DFT results

Ra2HfS4 in I4/mmm; r2SCAN+rVV10 shifted to the HSE06 gap; theoretical onset energy in excess of the band gap E_g: 0.14 eV; energy at which direct absorption first reaches 10 per micrometre: 2.95 eV; optical absorption coefficient for vertical transitions at a wavelength of 589 nm: 1.7 per μm; ideal solar conversion efficiency of a 0.5 micron thick PV cell without phonon-assisted absorption: 18.5 %